Computed values

Sc₆Cu₅Ge [Immm] / r2SCAN / ε_2^inter(3 eV): 9.8 / ε_2^inter(5 eV): 11